amorphous Ga0.89Al0.11O1.5 by r2SCAN (remark: a learned potential made the glass) => DC dielectric constant 11.713